DFT results

At the GGA-PBE level, Ge3Sb4 in P63/m shows a unit cell volume (Z = 2) of 483.8 Å³.
According to PET-OMat-S (machine-learned potential), CoCuAl in F-43m has a cell volume V (Z = 4) of 168.8 Å³ and a volume per atom of 14.07 Å³.